r²SCAN predicts that Mg2Pd5Zn3 (P4/mmm) has a total spin moment per formula unit of 0.00 μB.
r²SCAN+rVV10 gives TlGe3SbTe5 (R3m) a total spin moment per formula unit of 0.00 μB.
r²SCAN predicts that LaPr3Ga4O12 (Pm) (remark: 4f moments left out) has a total spin moment per formula unit of 0.00 μB.
r²SCAN predicts that Hf2Co5NiB2 (P4/mbm) (remark: the magnetic order is undecided) has a total spin moment per formula unit of 1.63 μB.
PBEsol+SOC predicts that Ca3CePd4 (P4/mmm) (remark: another spin order may be lower) has a total spin moment per formula unit of 0.55 μB.
PBE gives LiCo2Pb6 (P4/mbm) (remark: another spin order may be lower) a total spin moment per formula unit of 2.42 μB.
r²SCAN predicts that TiW (Pm-3m) has a total spin moment per formula unit of 0.00 μB.
r²SCAN gives Zn3Si2S7 (P1) a total spin moment per formula unit of 0.00 μB.
r²SCAN gives Ba7CaTa32O88 (P312) a total spin moment per formula unit of 0.00 μB.
r²SCAN predicts that Y2ThCu4 (Imm2) has a total spin moment per formula unit of 0.47 μB.
HSE06 gives CuHgInTe3 (P2_1) a total spin moment per formula unit of 0.00 μB.
r²SCAN predicts that SiAs (Amm2) has a total spin moment per formula unit of 0.00 μB.
PBE predicts that Ba2TiO4 (C2/m) has a total spin moment per formula unit of 0.00 μB.
r²SCAN+U gives Ti3VO8 (C222) (remark: the magnetic order is undecided) a total spin moment per formula unit of 1.00 μB.
r²SCAN+rVV10 predicts that Ti3AuSb5 (P4/mbm) (remark: the magnetic order is undecided) has a total spin moment per formula unit of 0.00 μB.
r²SCAN predicts that HfCuAl2 (P4/mmm) has a total spin moment per formula unit of 0.00 μB.
r²SCAN+U predicts that double perovskite Ca2FeReO6 has a total spin moment per formula unit of 3.0 μB.
r²SCAN gives CsNiPO4 (P-1) a total spin moment per formula unit of 0.00 μB.
optB88-vdW predicts that Sr3NiSb2O9 (P-3m1) (remark: another spin order may be lower) has a total spin moment per formula unit of 2.01 μB.
r²SCAN gives SrLaCrO4 (I4mm) a total spin moment per formula unit of 0.00 μB.
r²SCAN gives Y2IrSi2 (C2/m) a total spin moment per formula unit of 0.6 μB.
r²SCAN+rVV10 predicts that YPt3Ge (P4mm) has a total spin moment per formula unit of 0.00 μB.
HSE06 gives Zn3Al2S6 (R3) a total spin moment per formula unit of 0.00 μB.
HSE06 gives stannite Ag2ZnSnS4 a total spin moment per formula unit of 0.00 μB.